Calculated properties

Within r2SCAN+U, CoO (R-3m) (at 300 K) is found to have a lattice thermal conductivity of 21 W/m·K, a lattice contribution to thermal conductivity in the isotopically pure limit of 21 W/m·K, a lattice thermal conductivity of a polycrystal with 100 nm grains of 14 W/m·K, a lattice thermal diffusivity of 5.9 mm²/s, a CV of 3.58 MJ/(m³ K) and a heat-capacity-weighted anharmonic phonon linewidth as a percentage of frequency of 2.5.
Within PET-OMat-S (machine-learned potential), the titanium molybdenum aluminum carbide Ti2MoAlC2 (P63mc) is found to have a minimum optical phonon frequency ω_min at the Γ point (imaginary modes negative) of 69.05 cm-1.
Within derived from HSE06, and from the study of self-trapping (r2SCAN, with the carrier's self-interaction removed), with any spin-orbit correction, orthorhombic Bi2MoO6 is found to have a theoretical separation of the self-trapped hole level from the CBM (any SOC correction included in the gap) of 2.29 eV.
the vanadium gallium nitride V2GaN (P63/mmc) was studied in r2SCAN meta-GGA, where its mass density equals 6.60 g/cc, its formation energy with respect to competing phases equals -6 meV atom⁻¹, its cohesive energy Ec equals 5.09 eV/atom and its Fermi-level density of states equals 0.68 per eV per atom.
Within DFT-LDA, the indium aluminum nitride InAl4N5 (Imm2) is found to have a formation energy of -1.42 eV/atom.
Within r2SCAN+rVV10, Sr2ScAlSe5 (Cmc21) is found to have a formation energy of -1.92 eV/atom.
Within GW (G0W0 from HSE06), titanium orthosilicate (I-4) (+1.5% equibiaxial strain in (001)) is found to have a theoretical lowest direct band-gap energy E_dir of 7.689 eV.
Within r2SCAN meta-GGA, intermetallic SrScIr4 (F-43m) (fixed SrYIr4 cell) (remark: without LO-TO splitting) is found to have an ω_max(Γ) of 199 cm-1.
the silver rhodium telluride AgRhTe2 (R-3m) was studied in DFT (PBEsol), where its theoretical band-gap energy equals 0.00 eV.
YAgSSe (Cmm2) (+1.5% uniaxial strain along [010]) was studied in r2SCAN+D3(BJ)-ATM (remark: doubtful), where its static k value equals 17.4.
intermetallic Mg2Ir2Zn (Immm) was studied in r2SCAN meta-GGA, where its volume equals 16.9 Å³/atom.
A random alloy of Ge0.381Ti0.619O2 (P42/mnm) was studied in HSE06 hybrid DFT, where its theoretical band gap in the presence of spin-orbit coupling equals 3.26 eV.
the magnesium iron ruthenium carbide MgFe2RuC (P4/mmm) was studied in r2SCAN meta-GGA, where its mean Mg Bader volume equals 5.4 Å3, its mean Fe Bader volume equals 13.5 Å3, its mean Ru Bader volume equals 19.9 Å3 and its mean C Bader volume equals 9.0 Å3.
Within HSE06 hybrid DFT, Na4MnCl6F (I-4m2) is found to have a theoretical smallest direct band-gap energy Eg,dir of 1.63 eV.
Tl3Mg2PaS6 (C2/m) was studied in r2SCAN shifted to the HSE06 gap, where its b-axis refractive index at 589 nm equals 2.78, its index of refraction for a-polarized light (589 nm) equals 2.79 and its RI (λ = 589 nm, ⊥ ab plane) equals 2.98.
Within r2SCAN+rVV10, Ru2P2Se (P21/c) is found to have a volume of 15.3 Å³/atom.
Within r2SCAN meta-GGA, Cm2PN4 (Pnma) is found to have a ⟨V_Bader⟩(Cm) of 16.6 Å3, a mean P Bader volume of 3.2 Å3 and a mean N Bader volume of 13.2 Å3.
Within r2SCAN with hybrid band edges, amorphous Al0.8Ga0.2O1.09N0.27 on GaN (remark: a learned potential made the glass; this method failed a lab check: barrier for electrons) is found to have an electron barrier height of 1.81 eV.
Within r2SCAN with HSE06 band edges, Eu on the Y site in K-phase YSiO2N (C2/c) (4a site at x = 0, y = 0, z = 0, growth conditions giving the lowest defect formation energy) (remark: By its imaginary polar vibration the perfect crystal would distort at 0 K, and these numbers are for the undistorted form) is found to have an E_f(q = +1, EF = E_VBM) of -0.33 eV, an E_f(q = 0, EF = E_VBM) of 0.43 eV and an E_f(q = -1, EF = E_VBM) of 3.79 eV.
IrPdAs (P4/nmm) was studied in HSE06 hybrid DFT, where its theoretical band-gap energy equals 0.00 eV.
TiFe (Pm-3m) was studied in r2SCAN meta-GGA, where its total magnetic moment per atom equals 0.00 μ_B/atom.
Within r2SCAN meta-GGA, W2GaSi3 (P4mm) is found to have a lightness (L*) of 72, a CIE a* of -4, a CIE 1976 b* coordinate of -4 and a CIELAB chroma C* of 5.
C12H8O3S (P-1) was studied in r2SCAN+rVV10, where its E(VB) − E(VB−1) equals 0.00 eV.
Within r2SCAN+U, Ba2Ni2ClF7 (P21/m) is found to have a Nv at 300 K of 3.8e+20 per cm³, a separation of the two highest valence bands in the VBM spin channel of 0.04 eV and an energy separation between the spin-up and spin-down valence-band maxima of 0.01 eV.